Calculated properties

Task: estimate the GGA-PBEsol result for TiMn4Al (space group F-43m).
Answer: unit cell volume (Z = 4) 286.0 Å³

Q: What does GGA-PBE give for NbTaSi2 (space group Amm2)?
A: The unit cell volume is 128.6 Å³, the number of atoms in the cell is 8 and the volume per atom is 16.08 Å³.

Q: What does CHGNet 0.3.0+D3(BJ) (machine-learned potential) give for Rb2AgYCl6 (space group Fm-3m)?
A: The unit cell volume is 1174 Å³ and the number of formula units Z is 4.

Task: estimate the r²SCAN+U result for Ti7V8BO28 (space group P1).
Answer: unit cell volume (Z = 1) 506.9 Å³ and volume per atom 11.52 Å³

Task: estimate the r²SCAN+U result for VH2P3O10 (space group P2_1/c).
Answer: unit cell volume 747.5 Å³ and number of atoms in the cell 64

Q: What does r²SCAN+rVV10 give for Zr3TaSe7Te (space group Cm)?
A: The unit cell volume is 610.4 Å³ and the number of atoms in the cell is 24.

Q: What does GGA-PBE give for FeSi (space group Fm-3m) (remark: not the ground state)?
A: The unit cell volume is 104.8 Å³ and the number of formula units Z is 4.

Task: estimate the r²SCAN result for Tb11CdAuGe8Si3O42 (space group C2/m).
Answer: unit cell volume 1456 Å³ and number of formula units Z 2

Task: estimate the PBE+U result for Rb3FeTi7O17 (space group Cm).
Answer: unit cell volume (56 atoms) 756.6 Å³

Q: What does MACE-MPA-0 (machine-learned potential) give for GeTiO4 (space group F-43m)?
A: The unit cell volume is 554.7 Å³ and the number of formula units Z is 4.

Q: What does PET-OMat-S (machine-learned potential) give for NdScO3 (space group Pnma)?
A: The unit cell volume (20 atoms) is 264.7 Å³ and the volume per atom is 13.23 Å³.

Q: What does GGA-PBEsol give for SrNiCuGa (space group R3m)?
A: The unit cell volume (hexagonal axes, Z = 3) is 234.4 Å³ and the volume per atom is 19.53 Å³.